DFT results

[DFT (r2SCAN)] CoTb₂Ge₂ in C2/m: first-neighbor distance r(Co–Ge) = 2.39 Å, first-neighbor distance r(Tb–Ge) = 2.94 Å
[DFT (r2SCAN)] Ta5Tc4Os in P4/mmm: first-neighbor distance r(Ta–Tc) = 2.71 Å, first-neighbor distance r(Ta–Os) = 2.77 Å
[r2SCAN+rVV10] MgAgTlCl₆ in P-31c: first-neighbor distance r(Mg–Cl) = 2.50 Å, first-neighbor distance r(Tl–Cl) = 2.61 Å, first-neighbor distance r(Ag–Cl) = 2.73 Å
[r2SCAN+U+rVV10] TlIn2CrBr6 in P21/c: first-neighbor distance r(Cr–Br) = 2.52 Å, first-neighbor distance r(In–Br) = 3.15 Å, first-neighbor distance r(Tl–Br) = 3.23 Å
[r2SCAN+rVV10] C₁₈H₁₄N₂S₄ in P2₁/c: first-neighbor distance r(C–H) = 1.08 Å, shortest C–C distance = 1.37 Å, first-neighbor distance r(C–N) = 1.37 Å, first-neighbor distance r(C–S) = 1.72 Å
[DFT (r2SCAN)] Rh₄MgLa₂P₃ in P-4m2: first-neighbor distance r(Rh–P) = 2.34 Å, first-neighbor distance r(Mg–Rh) = 2.56 Å, first-neighbor distance r(La–Rh) = 3.09 Å
[DFT (r2SCAN)] PdBiAgS₃ in P2₁2₁2₁: first-neighbor distance r(Pd–S) = 2.33 Å, first-neighbor distance r(Ag–S) = 2.50 Å, first-neighbor distance r(Bi–S) = 2.61 Å
[DFT (r2SCAN)] ZnCoHf in P-62m: first-neighbor distance r(Co–Zn) = 2.44 Å, first-neighbor distance r(Hf–Co) = 2.67 Å
[DFT (r2SCAN)] Cu₂Ni₄La₃ in C2/m: shortest Ni–Ni distance = 2.34 Å, first-neighbor distance r(Ni–Cu) = 2.41 Å, first-neighbor distance r(La–Ni) = 3.02 Å
[DFT (r2SCAN)] Np₃ZnNa₄N₈ in R-3m: first-neighbor distance r(Np–N) = 2.15 Å, first-neighbor distance r(Zn–N) = 2.35 Å, first-neighbor distance r(Na–N) = 2.50 Å
[DFT (r2SCAN)] Ca₃P₄ in Fdd2: shortest P–P distance = 2.22 Å, first-neighbor distance r(Ca–P) = 2.89 Å
[DFT (r2SCAN)] Ti₄AgSe₈ in R-3m: first-neighbor distance r(Ti–Se) = 2.56 Å, first-neighbor distance r(Ag–Se) = 2.82 Å
[DFT (r2SCAN)] IrNb₁₄Ta in Cmmm: first-neighbor distance r(Nb–Ir) = 2.80 Å, first-neighbor distance r(Ta–Nb) = 2.81 Å, shortest Nb–Nb distance = 2.82 Å
[r2SCAN+U+rVV10] MnRb₃Cl₅ in I4/mcm: first-neighbor distance r(Mn–Cl) = 2.35 Å, first-neighbor distance r(Rb–Cl) = 3.19 Å
[DFT (r2SCAN)] ZnAu₃Mg₄Sr₂ in P-4m2: first-neighbor distance r(Mg–Au) = 2.67 Å, first-neighbor distance r(Mg–Zn) = 2.69 Å, first-neighbor distance r(Sr–Au) = 3.49 Å
[DFT (r2SCAN)] ZnVTi₂ in P4/mmm: first-neighbor distance r(Ti–V) = 2.73 Å, first-neighbor distance r(Ti–Zn) = 2.73 Å
[DFT (r2SCAN)] WTbBaNaO₆ in F-43m: first-neighbor distance r(W–O) = 1.92 Å, first-neighbor distance r(Tb–O) = 2.24 Å, first-neighbor distance r(Ba–O) = 2.95 Å, first-neighbor distance r(Na–O) = 2.95 Å
[r2SCAN+rVV10] SnLa₃As in Pnma: first-neighbor distance r(La–As) = 2.93 Å, first-neighbor distance r(La–Sn) = 3.38 Å
[DFT (r2SCAN)] ordered Sr₀.₇₅Ca₀.₂₅ in Imm2: first-neighbor distance r(Sr–Ca) = 4.15 Å, shortest Sr–Sr distance = 4.19 Å
[DFT (r2SCAN)] FeMnNb in Imma: shortest Fe–Fe distance = 2.43 Å, shortest Mn–Mn distance = 2.45 Å, first-neighbor distance r(Nb–Mn) = 2.86 Å
[DFT (r2SCAN)] h-ZrRuP in P-62m: first-neighbor distance r(Ru–P) = 2.47 Å, first-neighbor distance r(Zr–P) = 2.68 Å
[DFT (r2SCAN)] Ti2Ag5 in I4/mmm: shortest Ti–Ti distance = 2.79 Å, shortest Ag–Ag distance = 2.89 Å
[DFT (r2SCAN)] Ga₂AuZr₂ in C2/m: shortest Ga–Ga distance = 2.46 Å, first-neighbor distance r(Au–Ga) = 2.51 Å, first-neighbor distance r(Zr–Ga) = 2.81 Å
[r2SCAN+rVV10] TlCsSiSe₂S in C2/m: first-neighbor distance r(Si–S) = 2.19 Å, first-neighbor distance r(Si–Se) = 2.23 Å, first-neighbor distance r(Tl–Se) = 3.00 Å, first-neighbor distance r(Cs–Se) = 3.58 Å
[DFT (r2SCAN)] In₅Ag₆La₃ in Immm: first-neighbor distance r(Ag–In) = 2.78 Å, first-neighbor distance r(La–Ag) = 3.31 Å
[r2SCAN+rVV10] C₂H₉N₉O in P-1: first-neighbor distance r(H–N) = 1.01 Å, first-neighbor distance r(C–O) = 1.27 Å, shortest N–N distance = 1.29 Å, first-neighbor distance r(C–N) = 1.33 Å
[DFT (r2SCAN)] PtIrRh₂La₈ in P2/m: first-neighbor distance r(La–Ir) = 2.83 Å, first-neighbor distance r(La–Rh) = 2.83 Å, first-neighbor distance r(La–Pt) = 2.90 Å
[r2SCAN+rVV10] HgYRbCl₆ in P-31c: first-neighbor distance r(Y–Cl) = 2.65 Å, first-neighbor distance r(Hg–Cl) = 2.68 Å, first-neighbor distance r(Rb–Cl) = 3.24 Å
[DFT (r2SCAN)] AgPt₄Ca₂Ge₃ in P-4m2: first-neighbor distance r(Pt–Ge) = 2.39 Å, first-neighbor distance r(Pt–Ag) = 2.65 Å, first-neighbor distance r(Ca–Pt) = 3.15 Å
[r2SCAN+rVV10] YLaTe₃ in Cmcm: first-neighbor distance r(Y–Te) = 2.98 Å, first-neighbor distance r(La–Te) = 3.19 Å
[DFT (r2SCAN)] Mg3RhPd2Ga3 in P-62m: first-neighbor distance r(Rh–Ga) = 2.57 Å, first-neighbor distance r(Pd–Ga) = 2.65 Å, first-neighbor distance r(Mg–Pd) = 2.75 Å
[r2SCAN+rVV10] HfSrBaS₄ in I4mm: first-neighbor distance r(Hf–S) = 2.45 Å, first-neighbor distance r(Sr–S) = 2.95 Å, first-neighbor distance r(Ba–S) = 2.99 Å